| compound | space group | theory | result |
|---|---|---|---|
| TaPd₂Cu | #123 | DFT (r2SCAN) | unit cell volume 58.94 Å³; number of atoms in the cell 4 |
| Ta₃C₂ | #167 | hybrid DFT (HSE06) | unit cell volume (hexagonal axes, Z = 6) 381.0 Å³ |